Tl$_{3}$CuZn$_{2}$F$_{9}$ in C2/m
functional: DFT-r2SCAN
magnetic moment per formula unit: 1.00 μB

LuCuAu$_{2}$Cl$_{6}$ in P$\bar{1}$
functional: DFT-r2SCAN
magnetic moment per formula unit: 0.00 μB

ErZr2Fe9 in R-3m
functional: DFT-r2SCAN
remark: 4f moments left out
magnetic moment per formula unit: 18.26 μB

Pb$_{2}$Ta$_{2}$O$_{7}$ in Cmc2$_{1}$
functional: DFT-HSE06
magnetic moment per formula unit: 0.00 μB

Ti$_{4}$Ta$_{4}$Fe$_{15}$Si$_{9}$ in F$\bar{4}$3m
functional: DFT-r2SCAN
magnetic moment per formula unit: 1.01 μB

NaOH in Ama2
functional: r2SCAN+rVV10
magnetic moment per formula unit: 0.00 μB

SrPbFe2O5 in P4/mmm
functional: DFT-r2SCAN
magnetic moment per formula unit: 0.00 μB

gamma′-TiCo$_{3}$
functional: DFT-r2SCAN
magnetic moment per formula unit: 2.83 μB